tetragonal Zn2Li2AsP [P-4m2] | HSE06 (remark: doubtful: it includes the strain energy of another functional's geometry) | enthalpy of mixing ΔH_mix from the F-43m end members LiZnP and LiZnAs 4.605 meV per atom